With r²SCAN, we obtain for SrCo₂Mn₂O₈ (space group R3̄) a calculated gap between filled and empty bands at the mesh's k-points, which can be wider than the band gap (0 if under 0.1 eV) of 1.14 eV.